According to r²SCAN, lead magnesium sulfide (PbMgS<sub>2</sub>) (space group R-3m) has an atomic volume of 22.1 Å³/atom.

According to PET-OMat-S (machine-learned potential), RuCo2NiSi8 (space group Pmmm) (+1.5% biaxial strain in the (001) plane) has an atomic volume of 13.7 Å³/atom.

According to r2SCAN+rVV10, Be3HCl5 (space group Cc) has a mass density of 1.72 g cm⁻³, an E<sub>compound</sub> − E<sub>competing</sub> phases of 21 meV/atom and a cohesive energy of 3.70 eV atom⁻¹.

According to r²SCAN, titanium silicide (TiSi) (space group Cmmm) (under biaxial strain of +4.5% in the (001) plane) has an atomic volume of 15.2 Å³/atom.

According to r²SCAN, lanthanum mercury nitride (La<sub>11</sub>Hg<sub>3</sub>N<sub>5</sub>) (space group Amm2) has a mass density of 7.64 g cm⁻³, a cohesive energy of 4.61 eV atom⁻¹ and a DOS at E<sub>F</sub> of 0.68 per eV per atom.

According to r2SCANh, ordered Hg<sub>0.5</sub>Zn<sub>0.5</sub>Te (space group P3m1) has a theoretical band gap of 0.97 eV.

At the BLYP level, InB<sub>3</sub>P<sub>4</sub> (space group P-43m) (remark: doubtful: the gap is so narrow that the bands may be inverted) shows an electron effective mass m* of 0.29 m₀.

According to r2SCAN+D4, BiHgO<sub>2</sub>Br (space group Pbcn) has a net spin moment of 0.00 μB per atom.